DFT results

Formula; Space group; Functional; Unit-cell volume [Å³]; Number of formula units Z
Al2PAs; P-4m2; r2SCAN+D3(BJ); 85.60; 1
Na₂ClBr; P4̄m2; DFT-PBEsol; 128.2; 1